Simulation summary

Compound  Symmetry  Case  Functional  Remark  Result
baddeleyite-type hafnium dioxide  -  Y-Nb pair (Y_Hf–Nb_Hf)  HSE  shallow levels aren't counted  most positive stable charge state 1 e; minimum stable charge -2 e
monoclinic AmGeF7  P21  -  r2SCAN shifted to the HSE06 gap  -  threshold energy for direct absorption of 1 per micrometer 3.66 eV; theoretical E_onset − E_g 0.00 eV; threshold energy for direct absorption of 10 per micrometer 7.58 eV; direct optical absorption coefficient α at λ = 589 nm 0.00 per μm; limiting efficiency of a 0.5-micrometre-thick solar cell based on the direct absorption spectrum 0.6 %
TiF2  R3m  -  optB88-vdW  -  theoretical bandgap 1.32 eV
tetragonal CuBO2  I-42d  vacancy on the O sublattice, Δμ at the growth limit of lowest defect ΔH_f  r2SCAN with HSE06 band edges  further charges may be stable  defect formation energy at the valence band maximum (q = 0) 2.70 eV
monoclinic LiTl2YbCl6  P21/c  -  r2SCAN+rVV10  -  magnitude of the spin contribution to the ytterbium magnetic moment in the presence of SOC 0.80 Bohr magnetons; total spin moment (SOC included) 0.91 μB per formula unit
tetragonal VPd7(100) surface  I4/mmm  3.9 Å thin film  r²SCAN  -  E_surf 1.72 J/m²
monoclinic NaCaBe2(BO3)2F  Cc  -  r²SCAN  signs depend on the cell's orientation  piezoelectric constant e11 -0.13 C m⁻²; piezoelectric constant e12 0.01 C m⁻²; piezoelectric constant e13 0.01 C m⁻²; piezoelectric constant e15 -0.23 C m⁻²; piezoelectric constant e24 0.23 C m⁻²; piezoelectric constant e26 -0.07 C m⁻²
scheelite-type yttrium orthotantalate  -  substitutional Ti on the Ta site, Δμ at the growth limit of lowest defect ΔH_f  r2SCAN with HSE06 band edges  further charges may be stable  defect formation energy at the valence band maximum (q = +1) 0.53 eV; defect formation energy at the valence band maximum (q = -1) 2.71 eV; defect formation energy at the valence band maximum (q = -2) 8.05 eV
tetragonal Nb2Ru3In(110) surface  P4/mmm  9.0 Å thin film  GGA-PBEsol  -  WF 4.57 eV
tetragonal Y2CoAl4Si2  I4/mmm  -  r²SCAN  -  ⟨V_Bader⟩(Y) 16.1 Å^3; ⟨V_Bader⟩(Co) 31.9 Å^3; ⟨V_Bader⟩(Al) 8.7 Å^3; ⟨V_Bader⟩(Si) 31.1 Å^3
Sc2Ni17  R-3m  -  r²SCAN  -  unscreened plasma frequency 3.32 eV; RMS Fermi velocity 2.11 ×10⁵ m/s; interconnect figure of merit ρλ 13.5 ×10⁻¹⁶ Ω m²; lowest free-carrier plasma energy 3.23 eV; maximum plasma frequency 3.49 eV; product of bulk resistivity and mean free path (ρ_0λ) along the optimal axis 12.2 ×10⁻¹⁶ Ω m²
tetragonal ZrTi2Al5  I4/mmm  -  r2SCAN+SOC  -  density of states within about 0.4 eV of the Fermi energy 0.480 states/eV per atom
monoclinic BiMgO2F  P21/m  -  r²SCAN  -  ⟨V_Bader⟩(Bi) 21.2 Å^3; ⟨V_Bader⟩(Mg) 5.0 Å^3; ⟨V_Bader⟩(O) 15.2 Å^3; ⟨V_Bader⟩(F) 17.1 Å^3
orthorhombic Sr2Cu3O5  Immm  -  r²SCAN  -  electric field gradient V_zz at Sr -4.67 ×10²¹ V/m²; Sr-site field-gradient asymmetry parameter 0.97; Sr quadrupolar coupling magnitude 34.5 MHz; position of the highest-frequency peak in the strontium NQR spectrum 5.28 MHz
hexagonal Li5Ni3N3  P-62m  -  r2SCAN+DMFT at 600 K  -  magnetic-ion contribution to the states at the poorer edge of the DMFT gap (0 if there is no gap or a wide band sets it) 0.00 %
hexagonal AcTeF  P63/mmc  -  r2SCAN+rVV10 shifted to the HSE06 gap  -  theoretical E_onset − E_g 0.18 eV; threshold energy for direct absorption of 10 per micrometer 3.34 eV; direct optical absorption coefficient α at λ = 589 nm 0.50 per μm; limiting efficiency of a 0.5-micrometre-thick solar cell based on the direct absorption spectrum 16.6 %
tetragonal SrPdSn3  I4mm  dilute Mn impurity  r²SCAN  it replaces Pd; with a chemical potential of -1.14 eV for the replaced atom  heat of solution ΔH_sol from the pure element 0.43 eV
Ag3UBr2Cl6  C2/m  -  r2SCAN+U shifted to the HSE06 gap  -  theoretical E_onset − E_g 0.09 eV; threshold energy for direct absorption of 10 per micrometer 2.99 eV; direct optical absorption coefficient α at λ = 589 nm 7.9 per μm; limiting efficiency of a 0.5-micrometre-thick solar cell based on the direct absorption spectrum 22.4 %
monoclinic Ru2Zn6Ga  C2/m  -  r²SCAN  -  n(Ru 4d) per atom summed over filled states 7.9; Ru 4d-band center vs. E_F (occupied states) -2.24 eV; n(Zn 3d) per atom summed over filled states 10; Zn 3d-band center vs. E_F (occupied states) -7.71 eV; n(Ga 4s) per atom summed over filled states 1.3; Ga 4s-band center vs. E_F (occupied states) -7.49 eV
rhombohedral La6CoRh2Pt  R3  -  r²SCAN  -  unscreened plasma frequency 2.34 eV; RMS Fermi velocity 2.87 ×10⁵ m/s; interconnect figure of merit ρλ 27.7 ×10⁻¹⁶ Ω m²; lowest free-carrier plasma energy 2.29 eV; maximum plasma frequency 2.44 eV; product of bulk resistivity and mean free path (ρ_0λ) along the optimal axis 27.0 ×10⁻¹⁶ Ω m²
triclinic BaLaBiNiO6  P1  -  HSE  -  largest sphere-integrated Ni moment magnitude 1.69 Bohr magnetons
cubic MgScCuZn  F-43m  -  GGA-PBEsol  without LO-TO splitting  top zone-centre optical mode 267 1/cm
YAg3Se3  R-3  -  r²SCAN  -  low-frequency dielectric constant 17.1
triclinic InPSSe3  P1  -  DD-RSH-CAM  -  theoretical bandgap 3.07 eV